r²SCAN run on tetragonal AuIr2Ti3 in P4/mmm, No. 123 finished: E_f = -0.77 eV atom⁻¹
r²SCAN run on Hf3Ge2 in P4/mbm finished: bulk modulus B = 143 GPa
r²SCAN run on hexagonal Mn3Ge in P63/mmc, +2.4% biaxial strain in the (11-20) plane, other dimensions held finished: lowest zone-center optical phonon frequency (negative if imaginary) = 107.4 cm-1
MGGAC run on hexagonal FeNaH3 in P63/mmc, No. 194, uudd state finished: largest on-site spin moment = 0.000 Bohr magnetons
r²SCAN+rVV10 run on monoclinic C13H20Cl2N2Ru in Cc, No. 9 finished: C 2p electron count per atom (filled states) = 2.9, occupied C 2p band center relative to the valence band maximum = -5.25 eV, Cl 3p electron count per atom (filled states) = 5.5, occupied Cl 3p band center relative to the valence band maximum = -2.25 eV
r²SCAN with spin–orbit coupling run on BaTiV2O8 in P-3m1, electrons finished: thermopower at 300 K for a doping level of 1e+18 cm⁻³ = -596 μV K⁻¹, thermopower at 300 K for a doping level of 1e+19 cm⁻³ = -399 μV K⁻¹, thermopower at 300 K for a doping level of 1e+20 cm⁻³ = -214 μV K⁻¹, thermopower at 300 K for a doping level of 1e+21 cm⁻³ = -75 μV K⁻¹
r²SCAN+rVV10 run on monoclinic Ta3SBr7 in Cm, No. 8 finished: modulus of rigidity (G) = 20.7 GPa, modulus of elasticity = 51.9 GPa, Poisson coefficient = 0.25, volumetric mass density = 6.85 g/cm³, incompressibility K = 28.8 GPa, A^U = 4.0
r²SCAN with spin–orbit coupling run on monoclinic C9H14ClN3O3 in P21, No. 4 finished: r2SCAN+SOC band gap = 3.60 eV
r²SCAN run on monoclinic Fe7Hf2 in C2/m, No. 12 finished: calculated fundamental gap including spin–orbit effects = 0.00 eV
r²SCAN run on monoclinic NpCa2N3 in C2/m, No. 12 finished: density of states at the Fermi energy including spin-orbit interaction = 0.14 per eV per atom
revTPSS run on tetragonal CoLaGe in P4/nmm, No. 129 finished: calculated band gap = 0.00 eV
HSE run on CaLa2Li3 in P4/mmm finished: E_f = 0.08 eV atom⁻¹
r²SCAN run on rhombohedral Sn2NbTa4 in R-3m, No. 166 finished: mean Bader atomic volume of tantalum = 17.9 Å^3, mean Bader atomic volume of niobium = 16.9 Å^3, mean Bader atomic volume of tin = 21.6 Å^3
PBE0 run on alpha-quartz silica, H-Mg pair (H_{i}–Mg_{Si}) (remark: Mg_Si–H_i(-3) is lower with its parts further apart; the host may rearrange around Mg_Si–H_i(-3); Mg_Si–H_i(-3) may not be converged) finished: (3−/1−) charge transition level above the VBM = 7.96 eV
HSE06 with spin–orbit coupling run on BiP5 in P21/m, electrons finished: thermopower at 900 K for a doping level of 1e+18 cm⁻³ = -8 μV K⁻¹, thermopower at 900 K for a doping level of 1e+19 cm⁻³ = -12 μV K⁻¹, thermopower at 900 K for a doping level of 1e+20 cm⁻³ = -47 μV K⁻¹, thermopower at 900 K for a doping level of 1e+21 cm⁻³ = -79 μV K⁻¹
r²SCAN run on trigonal BaGeTeO6 in P312, No. 149 (remark: without LO-TO splitting) finished: top zone-centre optical mode = 712 cm-1